When YCu4Al8 (space group I4/mmm) is calculated with r²SCAN, the cell volume V is 389.2 Å³ and the number of formula units Z is 2.

We ran PET-OMAD-S (machine-learned potential) on AlBP2 (space group P3m1) and found that its cell volume V (Z = 1) is 62.91 Å³ and its volume per atom is 15.73 Å³.

We ran PET-OMat (a learned potential that was trained on PBE), at its own relaxed structure and not DFT's on cotunnite-type CaH2 (space group Pnma) and found that its cell volume V is 142.6 Å³ and its number of formula units Z is 4.

When orthorhombic BaZn₂O₃ (space group Immm, No. 71) is calculated with LDA, the cell volume V is 152.2 Å³, the number of atoms in the cell is 12 and the volume per atom is 12.68 Å³.

We ran r²SCAN on tetragonal K₄InCl₅ (space group I4/m, No. 87) and found that its cell volume V (20 atoms) is 627.8 Å³.

When Sc2Ni2Zn (space group Immm) is calculated with GGA-PBEsol, the cell volume V is 153.5 Å³ and the number of atoms in the cell is 10.

When wurtzite InN (space group P63mc) is calculated with GFN1-xTB (tight binding), the cell volume V (Z = 2) is 69.66 Å³.

We ran r²SCAN on monoclinic Ti₂CoPt (space group P2/m, No. 10) and found that its cell volume V is 115.5 Å³ and its number of formula units Z is 2.